Calculated properties

Task: estimate the r2SCAN result for Ca3Ga4Al7 (space group C2/m).
Answer: total magnetic moment per formula unit 0.00 μB

Q: What does r2SCAN give for NaScS₂ (space group #194)?
A: The total magnetic moment is 0.00 μB/formula unit.